Simulation summary

α-KHF₂, [100] axis strained uniaxially by -0.75%; DFT-PBE; static dielectric constant 6
Ga₂O₃ (C2/c, monoclinic); DFT-PBEsol; static dielectric constant 16; vs measured: Ga2O3 (C2/m): static permittivity 10 (approximate)
hexagonal La₂O₃ (P3̄m1, trigonal), under biaxial strain of +1.5% in the (0001) plane; DFT (r2SCAN); static dielectric constant 28; vs measured: unstrained La2O3 (P-3m1): static permittivity 30 (approximate)
CsCdScSe₃ (Cmcm, orthorhombic); DFT (r2SCAN); static dielectric constant 22
KNa2Li(SO4)2 (P3); DFT (r2SCAN); static dielectric constant 6
defect chalcopyrite HgIn2Te4 (I-4); r²SCAN+rVV10; static dielectric constant 14; vs measured: HgIn2Te4 (defect stannite, I-42m): static permittivity 9.64 (single crystal, along c, 300 K, infrared reflectivity)
SbSeI (P3m1, trigonal); DFT (r2SCAN); static dielectric constant 42
YNbO₄ (P2/c, monoclinic); hybrid DFT (HSE06); static dielectric constant 17
CsLiH₄SO₅ (Cm, monoclinic), (001) in-plane biaxial strain of +3%, no out-of-plane cell relaxation; DFT-PBE; static dielectric constant 8
KBeAs (Cmcm, orthorhombic); hybrid DFT (HSE06); static dielectric constant 8
ZrO(SO₄) (I4̄m2, tetragonal); DFT (r2SCAN); static dielectric constant 30
willemite-II Si₃N₄ (I4̄3d, cubic), at 2 GPa; DFT-PBEsol; static dielectric constant 10; vs measured: Si3N4 (amorphous) at ambient pressure: static permittivity 7 (low-frequency)